DFT results

Crystal & Symmetry & Method & Maximum integrated spin magnetization within an atomic sphere [Bohr magnetons] \\
\hline
Hf5Fe4Ag & P4/mmm & r2SCAN meta-GGA & 1.36 \\